DFT results

PET-MAD, in a cluster expansion on structures that the potential relaxed and DFT didn't predicts that K2TaSbO6 in Fm-3m (pair: Sb Ta) has a critical temperature for disordering predicted by a machine-learned interatomic potential's cluster expansion of 1760 K, a complete disordering temperature (MLIP-based cluster expansion) of 1790 K, an antisite fraction at 1000 K from an MLIP-based cluster expansion of 0.6 % and an E_ord (MLIP-CE) of 22 meV/atom.